* rocksalt MgO, magnesium-site sodium complexed with magnesium-site titanium: hybrid DFT (HSE06) complex binding energy (EF at the VBM, isolated defects minus complex) 0.67 eV, complex binding energy (EF at midgap, isolated defects minus complex) 0.76 eV, complex binding energy (EF at the CBM, isolated defects minus complex) 0.09 eV, complex binding energy (neutral pair from neutral constituents, isolated defects minus complex) 5.19 eV
* monoclinic HfO2 [P21/c, monoclinic], oxygen-site carbon complexed with fluorine in an interstitial position: DFT (r2SCAN) (remark: C_O–F_i(+3) can rearrange into a lower defect; C_O–F_i can rearrange into a lower defect; F_i can rearrange into a lower defect) complex binding energy ((C_O–F_i)³⁺ formed from C_O⁴⁺ + F_i⁻, isolated defects minus complex) 2.41 eV
* rhombohedral perovskite LaAlO3, aluminum-site hafnium complexed with aluminum-site silicon: hybrid DFT (HSE06) complex binding energy (EF at the VBM, isolated defects minus complex) -0.03 eV, complex binding energy (EF at midgap, isolated defects minus complex) -0.03 eV, complex binding energy (EF at the CBM, isolated defects minus complex) -0.03 eV, complex binding energy (neutral pair from neutral constituents, isolated defects minus complex) -0.03 eV
* CaF2 [Fm-3m, cubic], calcium-site yttrium complexed with a fluorine-site vacancy: hybrid DFT (HSE06) complex binding energy ((Y_Ca–V_F)²⁺ formed from Y_Ca⁺ + V_F⁺, isolated defects minus complex) -0.62 eV, complex binding energy ((Y_Ca–V_F)⁺ formed from Y_Ca⁺ + V_F⁰, isolated defects minus complex) 0.05 eV, complex binding energy ((Y_Ca–V_F)⁰ formed from Y_Ca⁺ + V_F⁻, isolated defects minus complex) 0.94 eV, complex binding energy ((Y_Ca–V_F)⁻ formed from Y_Ca⁰ + V_F⁻, isolated defects minus complex) 0.68 eV
* HfZrO4 [Pc, monoclinic], hafnium-site scandium complexed with hafnium-site scandium, an ordered alloy: PBE0 (remark: the host may rearrange around Sc_Hf–Sc_Hf(+1); the host may rearrange around Sc_Hf(+1)) complex binding energy ((Sc_Hf–Sc_Hf)⁺ formed from Sc_Hf⁰ + Sc_Hf⁺, isolated defects minus complex) 1.11 eV
* m-ZrO2, zirconium-site titanium complexed with a native oxygen interstitial: PBE0 (remark: the host may rearrange around Ti_Zr–O_i(-3)) complex binding energy ((Ti_Zr–O_i)³⁻ formed from Ti_Zr⁻ + O_i²⁻, isolated defects minus complex) -0.01 eV
* beta-Ga2O3, gallium-site calcium complexed with a native gallium interstitial: PBE0 complex binding energy ((Ca_Ga–Ga_i)²⁺ formed from Ca_Ga⁻ + Ga_i³⁺, isolated defects minus complex) 1.61 eV, complex binding energy ((Ca_Ga–Ga_i)⁰ formed from Ca_Ga⁻ + Ga_i⁺, isolated defects minus complex) 0.77 eV
* β-Si3N4, silicon-site carbon complexed with silicon-site germanium: hybrid DFT (HSE06) (remark: the host may rearrange around C_Si–Ge_Si(-4); some electrons of C_Si–Ge_Si(-4) may be the host's own; C_Si–Ge_Si(-4) may not be converged) complex binding energy ((C_Si–Ge_Si)⁴⁻ formed from C_Si²⁻ + Ge_Si²⁻, isolated defects minus complex) -0.40 eV